Simulation summary

EuPdSi (P2₁3, No. 198) by r2SCAN meta-GGA => K0 81 GPa
Br₄I₂Rb₂Te (I4/m, No. 87) by PET-MAD-S 1.6+D3(BJ) (machine-learned potential) => K0 13 GPa
cesium tetrachloromercurate (Pnma, No. 62) by vdW-DF3-opt2, Reuss's bound, as under hydrostatic pressure => K0 12 GPa
CuIrRh₆ (P4/mmm, No. 123) by r2SCAN meta-GGA => K0 273 GPa
Fe₅In (P3̄m1, No. 164) by DFT (PBEsol) => K0 165 GPa
Sr2IrSn2 (C2/m) by r2SCAN meta-GGA => K0 51 GPa
CsI₄K₂Tl (P2/m, No. 10) by DFT (PBEsol) => K0 13 GPa
Pd₉Sb₂Zn (P4/mmm, No. 123) by r2SCAN meta-GGA => K0 165 GPa